Computed values

Q: What does PBEsol give for Cd₂HgMg₂Li in #51?
A: The magnetic moment per atom is 0.00 μB/atom.